Calculated properties

Na2AuP [C2/c]
functional: r2SCAN's bands fitted to HSE06's (with spin-orbit coupling)
HSE06+SOC band gap of the bands used: 0.98 eV

CaLa2Sb2 [P4/mbm]
functional: r2SCAN+rVV10
density of states at the Fermi level: 0.30 per eV per atom

SrGdAgS3 [C2/m]
functional: DFT (r2SCAN)
electron DOS effective mass: 0.53 m₀
electron effective density of states (Nc) at 300 K: 9.8e+18 cm⁻³
energy distance to the next-lowest conduction band with the same spin orientation: 0.66 eV
hole effective mass: 0.69 m₀
mdh*: 1.4 m₀
valence-band effective DOS at 300 K: 4.1e+19 cm⁻³

NbMo(311) [Fd-3m], 7.7 Å thick
functional: DFT-PBEsol
surface energy γ: 3.2 J/m2

amorphous Ga0.7Al0.3O0.91N0.39 on 4H-SiC
functional: r2SCAN with hybrid band edges
remark: a learned potential made the glass
hole injection barrier: 1.63 eV

Rb2NaAlCl6 [Fm-3m]
functional: r2SCAN+rVV10
shear modulus G: 16.9 GPa
elastic modulus: 42.4 GPa
negative ratio of transverse to axial strain: 0.25
mass per unit volume: 2.86 g cm⁻³
B: 28.6 GPa
universal anisotropy: 0.15

K2PtCl4 [P4/mmm], electrons
functional: HSE06 + SOC
absolute Seebeck coefficient S(T = 600 K) at doping level N = 1e+18 cm⁻³: -622 uV/K
absolute Seebeck coefficient S(T = 600 K) at doping level N = 1e+19 cm⁻³: -424 uV/K
absolute Seebeck coefficient S(T = 600 K) at doping level N = 1e+20 cm⁻³: -233 uV/K
absolute Seebeck coefficient S(T = 600 K) at doping level N = 1e+21 cm⁻³: -80 uV/K

Na3Ni2FeO6 [C2/m]
functional: r2SCAN+U
hole effective mass along the b axis: 3.7 m₀
mh at 10° to [100]: 10 m₀
hole mass 10° off the ab-plane normal: 39 m₀

ZnTa2O6 [Pbcn], (131) surface, ending in 2 O over O and 2 O, from the bulk band edges
functional: hybrid DFT (HSE06)
valence band maximum below the vacuum level: 8.5 eV

Mg15Si [P-6m2]
functional: DFT (r2SCAN)
Vzz at the Si nucleus: 0.53 ×10²¹ V/m²
silicon electric field gradient (EFG) asymmetry parameter: 0.00

CaB6O10 [P2_1/c], T/K = 300
functional: DFT (r2SCAN)
v_median of heat carriers along the axis of largest κ: 3.0 km s⁻¹
τ_median of heat carriers along the axis of largest κ: 5.4 ps

Zn3CdAs4P4 [P1]
functional: DFT-PBEsol
bulk modulus B: 56 GPa